According to DFT-r2SCAN, MgRh₃In₂ in P4/mmm has a DOS(E_F) of 0.23 per eV per atom. At the r2SCAN+rVV10 level, In2Se3-oct on InSe shows an E_b of 12.0 meV/Å^2, a separation between the two sheets of 3.52 Å and an interface dipole energy of 0.123 eV. According to DFT-PBEsol, MoRu2 in C2/m (+2% uniaxial strain along [100]) has a DOS within ~0.2 eV of E_F of 0.837 states/eV per atom, a strain energy of 7.127 meV atom⁻¹ and an axial stress under uniaxial loading (tensile positive) of 8.058 GPa. According to PET-OMATPES (a learned potential that was trained on r2SCAN), at its own relaxed structure and not DFT's, spinel ZnFe₂O₄ has a formation energy of -1.6 eV atom⁻¹. Measurements on it find a formation enthalpy of -1169.4 kJ/mol. At the optB88-vdW level, Mn₄Pt₂CuAg in C222 shows a calculated energy band gap of 0.0 eV. At the DFT-r2SCAN level, Sc3Co2Ga9 in Immm shows a mean atoms-in-molecules (AIM) charge on Sc of 1.50 e, a mean atoms-in-molecules (AIM) charge on Co of -0.45 e and a mean atoms-in-molecules (AIM) charge on Ga of -0.40 e. At the DFT-r2SCAN level, Fe₆ZnP₄ in Amm2 shows a shear modulus of 72.2 GPa, a Young's modulus of elasticity of 181 GPa, a Poisson's ratio of 0.25, a density of 6.71 g/cm^3, a hydrostatic bulk modulus of 119 GPa and an A^U of 0.30. At the r2SCAN+rVV10 level, Cs₂SnTe₄ in C2 shows a density of 4.47 g/cm^3, a signed distance to the hull of all other phases (positive above) of 103 meV atom⁻¹ and a cohesive energy per atom of 2.82 eV atom⁻¹. In the lab, Cs2SnTe4 (orthorhombic) shows a density of 5.04 g/cm³ (single crystal, calculated from lattice parameters, X-ray).